According to PET-OMAD-S (machine-learned potential), BP (space group P6$_3$/mmc, no. 194) has an energy relative to the zinc blende structure of 1144 meV/atom.